## Rh₃Al (I4/mmm, tetragonal)
r²SCAN results
D(E) averaged from about 0.4 eV below to about 0.4 eV above E_F: 0.819 states/eV per atom

## PdGa₅ (I4/mcm, tetragonal)
MVS results
D(E) averaged from about 0.4 eV below to about 0.4 eV above E_F: 0.231 states/eV per atom

## IrCu₂Al₃ (P4/mmm, tetragonal), neutral Cu vacancy, supercell size: 24 atoms
r²SCAN results
D(E) averaged from about 0.4 eV below to about 0.4 eV above E_F: 0.296 states/eV per atom

## Nb₂RhS₆, neutral S vacancy (site 1 of 3) in a sheet, supercell size: 45 atoms
mBEEF results
D(E) averaged from about 0.4 eV below to about 0.4 eV above E_F: 0.225 states/eV per atom

## VWO₄ (Pmn2₁, orthorhombic), superlattice with a 2 + 2 repeat
r²SCAN results
D(E) averaged from about 0.4 eV below to about 0.4 eV above E_F: 0.363 states/eV per atom
spin polarization ratio near the Fermi energy: 43.70 %
maximum atom-resolved spin moment: 1.465 μB

## Zr4Co7Ge6 (Im-3m), Ni substituting for Co (6-fold site), 1 in 14
r²SCAN+SOC results
D(E) averaged from about 0.4 eV below to about 0.4 eV above E_F: 0.549 states/eV per atom

## Sn₃Si₅C₆Ge₂ (P1, triclinic)
r²SCAN+SOC results
D(E) averaged from about 0.4 eV below to about 0.4 eV above E_F: 0.123 states/eV per atom

## Ti₂Cu₅Ni₅ (Pmmm, orthorhombic), superlattice with a 1 + 1 repeat
r²SCAN results
D(E) averaged from about 0.4 eV below to about 0.4 eV above E_F: 0.534 states/eV per atom

## PdNi₃GeSi₃ (Pm, monoclinic), neutral Pd vacancy, supercell size: 32 atoms
PBEsol results
D(E) averaged from about 0.4 eV below to about 0.4 eV above E_F: 0.306 states/eV per atom

## Hf₂Mo₄CN₅ (C2, monoclinic), neutral antisite Mo on the Hf sublattice, supercell size: 36 atoms
r²SCAN results
D(E) averaged from about 0.4 eV below to about 0.4 eV above E_F: 0.345 states/eV per atom

## awaruite (Ni₃Fe)
vdW-DF-cx results
D(E) averaged from about 0.4 eV below to about 0.4 eV above E_F: 0.853 states/eV per atom
spin polarization ratio near the Fermi energy: -58.89 %
maximum atom-resolved spin moment: 2.749 μB
measured: ordered moment 3 μB (for Fe, ordered alloy, approximate value, neutron scattering)

## NbF₄ (I4/mmm, tetragonal)
optB86b-vdW results
D(E) averaged from about 0.4 eV below to about 0.4 eV above E_F: 0.608 states/eV per atom

## Nb₄AgPd (Cmmm, orthorhombic)
PBEsol results
D(E) averaged from about 0.4 eV below to about 0.4 eV above E_F: 0.665 states/eV per atom
highest Γ-point phonon frequency of the simulation cell: 244.3 1/cm
ΔE_mix vs. Fmmm Nb₂Pd and Fmmm Nb₂Ag: -2.334 meV per atom

## YLu3Co4C4 (I-42m)
HSE06 results
D(E) averaged from about 0.4 eV below to about 0.4 eV above E_F: 0.297 states/eV per atom
spin polarization ratio near the Fermi energy: -30.86 %
maximum atom-resolved spin moment: 2.012 μB

## Ba₂Pt₃AgSn₄ (P4̄m2, tetragonal), Zn dopant on a Sn site (site 1 of 3), 1/16 substitution
HSE06 results
D(E) averaged from about 0.4 eV below to about 0.4 eV above E_F: 0.428 states/eV per atom

## Pt₂Pd₃Cu (P4/mmm, tetragonal), neutral Pt vacancy, supercell size: 54 atoms
r²SCAN results
D(E) averaged from about 0.4 eV below to about 0.4 eV above E_F: 1.255 states/eV per atom

## CdI2-type ZrTe₂, Ir dopant on a Zr site, 1/9 substitution
BEEF-vdW results
D(E) averaged from about 0.4 eV below to about 0.4 eV above E_F: 0.295 states/eV per atom

## MgYSn₂ (P4/mmm, tetragonal)
r²SCAN results
D(E) averaged from about 0.4 eV below to about 0.4 eV above E_F: 0.467 states/eV per atom

## Ni₆Al₅Ge (Cmmm, orthorhombic)
PBEsol results
D(E) averaged from about 0.4 eV below to about 0.4 eV above E_F: 0.400 states/eV per atom

## Cs2RbNi3H9 (R-3m)
PBEsol results
D(E) averaged from about 0.4 eV below to about 0.4 eV above E_F: 0.248 states/eV per atom
polycrystalline shear modulus in the Voigt-Reuss-Hill approximation: 23.21 GPa
polycrystalline Young's modulus (Hill): 57.93 GPa
elastic stiffness coefficient c11: 69.17 GPa
elastic stiffness coefficient c12: 27.51 GPa
elastic stiffness coefficient c13: 14.39 GPa

## Mg₅AgZn₂ (Fmmm, orthorhombic), Al dopant on a Zn site, 1/8 substitution
BEEF-vdW results
D(E) averaged from about 0.4 eV below to about 0.4 eV above E_F: 0.352 states/eV per atom

## Zr₂Si (I4/mcm, tetragonal), Rh dopant on a Zr site, 1/16 substitution
optB88-vdW results
D(E) averaged from about 0.4 eV below to about 0.4 eV above E_F: 0.649 states/eV per atom

## gamma-Ti₃O₅, Si dopant on an O site (site 1 of 3), 1/20 substitution
LDA results
D(E) averaged from about 0.4 eV below to about 0.4 eV above E_F: 0.631 states/eV per atom

## AgPtB (P6̄m2, hexagonal), superlattice with a 2 + 2 repeat
vdW-DF3-opt1 results
D(E) averaged from about 0.4 eV below to about 0.4 eV above E_F: 0.305 states/eV per atom